- B19 WIr, at 300 K: r2SCAN 50% thermal conductivity accumulation frequency 124 cm-1, 90% thermal conductivity accumulation frequency 158 cm-1
- ZnHfN (space group Ibam): r2SCAN formation energy -1.21 eV per atom
- Sr2Zn(OH)6 (space group P21/c, no. 14), free holes: HSE06 + spin-orbit coupling thermopower S with 1e+18 carriers/cm³ at 900 K 785 μV/K, thermopower S with 1e+19 carriers/cm³ at 900 K 587 μV/K, thermopower S with 1e+20 carriers/cm³ at 900 K 388 μV/K, thermopower S with 1e+21 carriers/cm³ at 900 K 188 μV/K
- 1L-α-In2Se3 (tetrahedral In down)/Bi(01-12): r2SCAN+rVV10 with HSE06 band edges (remark: this method failed a lab check: a barrier's change between two contacts, against spectra) n-type SBH 0.26 eV, p-type SBH 1.277 eV
- Fm-3m TiN(100) on Pnnm FeSe2(101): r2SCAN+rVV10 (remark: this method failed a lab check: work of separation) work per unit area to separate the interface into two free surfaces 1.13 J/m²
- LaPdPb (space group P-62m, no. 189), neutral point defect V_{Pd}, Pd-rich: r2SCAN formation enthalpy 1.45 eV
- FrReO4 (space group I41/a): r2SCAN shifted to the HSE06 gap long-wavelength limit of the optical refractive index n_∞ 1.77, clamped-ion dielectric permittivity ε(∞) 3.12, 589 nm refractive index 1.80, zero-frequency electronic birefringence Δn(0) 0.007, Δn at 589 nm 0.007, ν_d 34
- MgZr4O9 (space group C2/m, no. 12): r2SCAN shortest Mg–O distance 1.88 Å, shortest Zr–O distance 2.02 Å
- TaFeNiRh (space group Pmmm): r2SCAN absolute value of the spin moment μ_S at the Ta site (SOC included) 0.39 Bohr magnetons, absolute value of the spin moment μ_S at the Fe site (SOC included) 2.39 Bohr magnetons, total spin moment (SOC included) 1.90 μB per formula unit
- Cu(BF4)F (space group C2/c, no. 15): r2SCAN mean atomic volume 12.2 Å3/atom
- ordered HfGa0.5Al1.5 (space group R-3m, no. 166), point defect Mn_{Hf}, 1 in 8: r2SCAN substitution energy E_sub 1.46 eV
- MnFe7N2 (space group I4/mmm, no. 139): PET-OMat-S (machine-learned potential) (remark: not the ground state) min. optical phonon freq. at Γ (imag. as negative) 80.18 cm-1
- C5H8Se3 (space group C2/c), on the lattice of C5H8Te3: r2SCAN+D3(BJ) calculated band gap 1.99 eV
- Ba2LaPd9 (space group R-3m, no. 166): r2SCAN bare intraband plasma frequency ħω_p 2.27 eV, lowest of the three principal unscreened plasma energies 1.70 eV, energy of the lowest plasmon mode 8.95 eV, solar absorptance α_s (opaque) 46 %, VLT (10 nm film) 23 %, spectral extent of optical hyperbolicity 0.00 eV
- ordered In0.4Ga0.6Sb0.4As0.6 (space group Imm2, no. 44): LDA (remark: doubtful: it includes the strain energy of another functional's geometry) formation energy -0.15 eV per atom
- Rb2Gd4Cu4S9 (space group C2/m, no. 12), (100) slab, half a plane of S termination above Rb: r2SCAN specific surface energy 0.53 J/m²